| crystal | symmetry | system | method | remark | result |
|---|---|---|---|---|---|
| Ca5Si2N6 | C2/m | Tm on Ca's site, site 4i at 0.09 0 0.71, in the growth that favours it most | r2SCAN with HSE06 band edges | further charges may be stable | formation energy at the VBM for charge state +1 -1.50 eV |
| monoclinic C12H18Br4 | Cc, No. 9 | hydrogen-site vacancy (V_H), 4a site (0.39, 0.4, 0.06), in equilibrium with the host's decomposition products | r2SCAN+rVV10 with HSE06 band edges | further charges may be stable | formation energy at the VBM for charge state +1 0.26 eV; formation energy at the VBM for charge state 0 1.14 eV; formation energy at the VBM for charge state -1 4.26 eV |
| Ag2GaAlSe4 | I-4 | Mg on Ga's site, in the growth that favours it most | r2SCAN+rVV10 with HSE06 band edges | - | formation energy at the VBM for charge state +1 1.69 eV; formation energy at the VBM for charge state 0 1.14 eV; formation energy at the VBM for charge state -1 1.19 eV |
| tetragonal cadmium diarsenide (CdAs2) | I4122, No. 98 | tin replacing arsenic (Sn_As), growth conditions giving the lowest defect formation energy | r2SCAN+rVV10 with HSE06 band edges | further charges may be stable | formation energy at the VBM for charge state 0 1.52 eV; formation energy at the VBM for charge state -1 1.77 eV |
| alpha-trisilicon tetranitride | - | silicon on the nitrogen site (Si_N), 2a position (0, 0, 0.29), optimal growth conditions for forming this defect | r2SCAN with HSE06 band edges | further charges may be stable | formation energy at the VBM for charge state +1 2.20 eV; formation energy at the VBM for charge state 0 6.13 eV; formation energy at the VBM for charge state -1 10.57 eV |
| kappa-aluminium oxide | - | gallium replacing aluminum (Ga_Al), 4a position (0.18, 0.35, 0.2), optimal growth conditions for forming this defect | r2SCAN with HSE06 band edges | - | formation energy at the VBM for charge state 0 0.14 eV; formation energy at the VBM for charge state -1 7.08 eV; formation energy at the VBM for charge state -2 13.26 eV |
| monoclinic N6 Sc5 Y1 | C2/m, No. 12 | sulfur replacing nitrogen (S_N), 4i site at (0.26, 0, 0.74), under the growth conditions most favorable for the defect | r2SCAN with HSE06 band edges | further charges may be stable | formation energy at the VBM for charge state 0 1.48 eV |
| monoclinic C1 Ho2 N6 Si4 | P21/c, No. 14 | boron replacing carbon (B_C), growth conditions giving the lowest defect formation energy | r2SCAN with HSE06 band edges | - | formation energy at the VBM for charge state 0 2.28 eV; formation energy at the VBM for charge state -1 3.54 eV |
| antiperovskite Sr3SnO | Pm-3m | Nd on Sr's site, in the growth that favours it most | r2SCAN+rVV10 with HSE06 band edges | - | formation energy at the VBM for charge state +1 0.05 eV; formation energy at the VBM for charge state 0 0.21 eV |
| monoclinic ordered In0.5Ga1.5O3 | Cm, No. 8 | tin replacing indium (Sn_In), growth conditions giving the lowest defect formation energy | r2SCAN with HSE06 band edges | The perfect crystal gains by a distortion that a defect or a carrier set off in another calculation, so it is probably unstable at 0 K, and these numbers are for the undistorted form | formation energy at the VBM for charge state +1 -3.25 eV; formation energy at the VBM for charge state 0 0.08 eV |
| monoclinic Ge2 Se5 Sr2 | P21/c, No. 14 | germanium-site vacancy (V_Ge), Wyckoff site 4e at 0.49, 0.02, 0.69, growth conditions giving the lowest defect formation energy | r2SCAN+rVV10 with HSE06 band edges | further charges may be stable | formation energy at the VBM for charge state +2 -0.08 eV; formation energy at the VBM for charge state +1 1.08 eV; formation energy at the VBM for charge state 0 1.66 eV; formation energy at the VBM for charge state -1 3.07 eV; formation energy at the VBM for charge state -2 4.58 eV |
| monoclinic S1 Se2 | C2, No. 5 | arsenic replacing sulfur (As_S), growth conditions giving the lowest defect formation energy | r2SCAN+rVV10 with HSE06 band edges | - | formation energy at the VBM for charge state +1 1.33 eV; formation energy at the VBM for charge state -1 1.69 eV |
| ZnAlAsS | R3m | Li on Zn's site, in the growth that favours it most | r2SCAN with HSE06 band edges | further charges may be stable | formation energy at the VBM for charge state 0 1.06 eV; formation energy at the VBM for charge state -1 1.41 eV |
| orthorhombic H1 I1 Li2 O1 | Pnma, No. 62 | hydrogen-site vacancy (V_H), growth conditions giving the lowest defect formation energy | r2SCAN with HSE06 band edges | - | formation energy at the VBM for charge state +1 0.73 eV; formation energy at the VBM for charge state 0 2.11 eV; formation energy at the VBM for charge state -1 4.43 eV |
| tetragonal O6 Sc2 Sr3 | I4/mmm, No. 139 | nitrogen replacing oxygen (N_O), Wyckoff site 4e at 0, 0, 0.3, growth conditions giving the lowest defect formation energy | r2SCAN with HSE06 band edges | further charges may be stable | formation energy at the VBM for charge state +2 -0.13 eV; formation energy at the VBM for charge state +1 1.03 eV; formation energy at the VBM for charge state 0 2.14 eV; formation energy at the VBM for charge state -1 3.74 eV |
| orthorhombic Cd2 Hg1 Se1 Te2 | Cmc21, No. 36 | chromium replacing cadmium (Cr_Cd), growth conditions giving the lowest defect formation energy | r2SCAN+rVV10 with HSE06 band edges | - | formation energy at the VBM for charge state +2 0.93 eV; formation energy at the VBM for charge state +1 0.90 eV; formation energy at the VBM for charge state 0 1.30 eV; formation energy at the VBM for charge state -1 2.46 eV |
| AgInTeS | Cc | Te on S's site, in the growth that favours it most | r2SCAN+rVV10 with HSE06 band edges | - | formation energy at the VBM for charge state +1 0.26 eV; formation energy at the VBM for charge state 0 0.00 eV |
| tetragonal Ba3 S5 Ti1 | I4/mcm, No. 140 | aluminum replacing titanium (Al_Ti), growth conditions giving the lowest defect formation energy | r2SCAN+rVV10 with HSE06 band edges | further charges may be stable | formation energy at the VBM for charge state +1 1.30 eV; formation energy at the VBM for charge state 0 0.55 eV; formation energy at the VBM for charge state -1 0.78 eV |
| rhombohedral sodium lutetium sulfide (NaLuS2) | R-3m, No. 166 | interstitial sodium (Na_i), growth conditions giving the lowest defect formation energy | r2SCAN with HSE06 band edges | - | formation energy at the VBM for charge state +1 -1.34 eV; formation energy at the VBM for charge state 0 1.89 eV |
| triclinic H1 K2 S4 Sb1 Zn1 | P-1, No. 2 | antimony-site vacancy (V_Sb), host decomposition products as atomic reservoirs | r2SCAN with HSE06 band edges | further charges may be stable | formation energy at the VBM for charge state +3 0.16 eV; formation energy at the VBM for charge state +2 -0.33 eV; formation energy at the VBM for charge state +1 -0.28 eV; formation energy at the VBM for charge state 0 2.18 eV; formation energy at the VBM for charge state -1 3.82 eV; formation energy at the VBM for charge state -2 5.98 eV |
| YScO3 | Pnma | Zr on Sc's site, in the growth that favours it most | r2SCAN with HSE06 band edges | further charges may be stable | formation energy at the VBM for charge state +1 -4.16 eV; formation energy at the VBM for charge state 0 1.25 eV; formation energy at the VBM for charge state -1 6.80 eV; formation energy at the VBM for charge state -2 12.08 eV; formation energy at the VBM for charge state -3 18.19 eV |
| tetragonal Ba2 N2 Zn1 | I4/mmm, No. 139 | interstitial hydrogen (H_i), growth conditions giving the lowest defect formation energy | r2SCAN with HSE06 band edges | - | formation energy at the VBM for charge state 0 0.82 eV; formation energy at the VBM for charge state -1 2.13 eV |
| CdP4 | P21/c | O on P's site, site 4e at 0.26 0.21 0.75, in the growth that favours it most | r2SCAN with HSE06 band edges | - | formation energy at the VBM for charge state +1 1.39 eV; formation energy at the VBM for charge state -1 1.92 eV |
| rhombohedral ordered SrSe0.75S0.25 | R-3m, No. 166 | nitrogen replacing sulfur (N_S), growth conditions giving the lowest defect formation energy | r2SCAN+rVV10 with HSE06 band edges | - | formation energy at the VBM for charge state +2 0.73 eV; formation energy at the VBM for charge state 0 1.46 eV; formation energy at the VBM for charge state -1 2.92 eV |
| benitoite-type BaSi4O9 | - | oxygen-site vacancy (V_O), Wyckoff position 12l (0.11, 0.44, 0.11), growth limit with the lowest defect formation energy | r2SCAN with HSE06 band edges | further charges may be stable | formation energy at the VBM for charge state +1 -1.48 eV; formation energy at the VBM for charge state 0 1.52 eV |
| trigonal ordered CdSe0.5S0.5 | P3m1, No. 156 | selenium on the sulfur site (Se_S), growth conditions giving the lowest defect formation energy | r2SCAN+rVV10 with HSE06 band edges | - | formation energy at the VBM for charge state 0 0.01 eV |
| 3C-carborundum | - | interstitial ruthenium (Ru_i), growth conditions giving the lowest defect formation energy | r2SCAN with HSE06 band edges | further charges may be stable | formation energy at the VBM for charge state +2 4.96 eV; formation energy at the VBM for charge state +1 6.95 eV |
| orthorhombic Ba1 Mg1 Te2 | Pnma, No. 62 | lanthanum replacing barium (La_Ba), growth conditions giving the lowest defect formation energy | r2SCAN+rVV10 with HSE06 band edges | - | formation energy at the VBM for charge state +1 -1.41 eV; formation energy at the VBM for charge state 0 0.52 eV; formation energy at the VBM for charge state -1 2.88 eV |
| orthorhombic Ba1 Cl1 N1 O3 | Pnma, No. 62 | chlorine on the oxygen site (Cl_O), position 8d, fractional coordinates 0.07, 0.55, 0.35, host decomposition products as chemical reservoirs | r2SCAN with HSE06 band edges | further charges may be stable | formation energy at the VBM for charge state +1 1.26 eV; formation energy at the VBM for charge state 0 3.07 eV; formation energy at the VBM for charge state -1 5.67 eV |
| trigonal Ag25 Bi3 O18 | P-3, No. 147 | silver-site vacancy (V_Ag), 1a site (0, 0, 0), in equilibrium with the host's decomposition products | r2SCAN with HSE06 band edges | further charges may be stable | formation energy at the VBM for charge state -1 1.24 eV |
| rhombohedral gallium(III) fluoride | - | zinc replacing gallium (Zn_Ga), growth conditions giving the lowest defect formation energy | r2SCAN with HSE06 band edges | further charges may be stable | formation energy at the VBM for charge state 0 0.62 eV; formation energy at the VBM for charge state -1 4.31 eV |
| I-copper tungsten sulfide | - | interstitial tungsten (W_i), growth conditions giving the lowest defect formation energy | r2SCAN+rVV10 with HSE06 band edges | - | formation energy at the VBM for charge state 0 5.72 eV; formation energy at the VBM for charge state -1 7.34 eV |